Computed values

r2SCAN gives La2Mn3O9 (No. 65) a density of 6.06 g/cm³ and a cohesive energy of 5.70 eV/atom.
r2SCAN predicts that Bi2GeO5 (No. 36) has a density of 8.09 g/cm³, an energy above competing phases of 8 meV/atom and a cohesive energy of 4.36 eV/atom.
rev-vdW-DF2 gives lead bromide iodide (No. 11) a density of 5.88 g/cm³ and an energy above competing phases of 17 meV/atom.
r2SCAN predicts that HoTiB4 (No. 191) has a density of 7.05 g/cm³, an energy above competing phases of 19 meV/atom and a states at Fermi level of 0.23 per eV per atom.
r2SCAN predicts that Ta2O4TeI (No. 8) has a density of 7.10 g/cm³, an energy above competing phases of 31 meV/atom and a cohesive energy of 6.08 eV/atom.
r2SCAN predicts that CuNbS2 (P-6m2) has a density of 5.10 g/cm³, an energy above competing phases of 88 meV/atom and a cohesive energy of 4.98 eV/atom.
r2SCAN+rVV10 gives Ba3In2UO9 (No. 164) a density of 7.40 g/cm³, an energy above competing phases of -34 meV/atom and a cohesive energy of 5.81 eV/atom.
r2SCAN predicts that rubidium triborate (No. 9) has a density of 2.96 g/cm³ and a cohesive energy of 6.30 eV/atom.
r2SCAN gives Sr2ScRuO6 (No. 14) a density of 5.47 g/cm³, an energy above competing phases of -70 meV/atom and a cohesive energy of 5.86 eV/atom.
r2SCAN predicts that AgPbBiFe2S6 (No. 44) has a density of 5.50 g/cm³, an energy above competing phases of 58 meV/atom and a cohesive energy of 3.63 eV/atom.
r2SCAN+rVV10 predicts that ordered K0.5Na0.5LiSO4 (No. 164) has a density of 2.36 g/cm³, an energy above competing phases of 110 meV/atom and a cohesive energy of 4.41 eV/atom.
r2SCAN gives Ba3BeMn2O6 (No. 5) a density of 5.50 g/cm³, an energy above competing phases of 37 meV/atom and a cohesive energy of 5.33 eV/atom.